Computed values

According to HISS, AgAl$_4$ (I4/mmm, No. 139) has a lowest optical phonon at the zone centre (negative if imaginary) of 64.16 cm⁻¹. At the r2SCAN+rVV10 level, orthorhombic GdAlO$_3$(100) on tetragonal AlInAs$_2$(100) [zincblende (110)] shows a work of separation of 1.19 J/m², a shortest distance across of 1.74 Å and an interface dipole of -0.681 eV. At the r2SCAN+rVV10 level, MgHgSb4 (F222) shows a volume of 31.3 Å³/atom. At the r²SCAN level, LaAu$_4$As (F$\bar{4}$3m, No. 216) shows a sunlight absorbed by an opaque piece of 43 %, a daylight through a 10 nm film of 16 % and a mean interband ε2 from 800 to 2500 nm of 30. According to r2SCAN+rVV10, C$_4$H$_8$Cl$_2$NpO$_3$ (C2/c, No. 15) has a bulk over shear modulus of 1.97, a longitudinal sound speed of 2.93 km/s, a transverse sound speed of 1.61 km/s, a mean sound speed of 1.80 km/s, a Debye temperature of 235 K and a minimum lattice thermal conductivity of 0.66 W/(m K). At the r²SCAN level, Sc3NiPt2 (P4/mmm) shows an interband ε2 (0.5 eV) of 20, an interband ε2 (0.75 eV) of 10, an interband ε2 (1 eV) of 14, an interband ε2 (1.25 eV) of 8.0, an interband ε2 (1.5 eV) of 7.1 and an interband ε2 (2 eV) of 6.6. At the r2SCAN+rVV10 level, Tb$_7$NiI$_{12}$ (R$\bar{3}$, No. 148) shows a mean Bader basin volume (Tb) of 19.0 Å³, a mean Bader basin volume (Ni) of 30.7 Å³ and a mean Bader basin volume (I) of 45.9 Å³. At the r2SCAN+U+rVV10 shifted to the HSE06 gap level, NiRe$_2$O$_8$ (C2/m, No. 12) shows a refractive index at long wavelengths of 2.04, an electronic permittivity of 4.18, a refractive index at 589 nm of 2.10, a birefringence at long wavelengths of 0.021, a birefringence at 589 nm of 0.025 and a Abbe number of 25.